DFT results

## Be₂Ag₄SiGeSe₈ (#38)
PBEsol results
cell volume V: 709.7 Å³
number of formula units Z: 2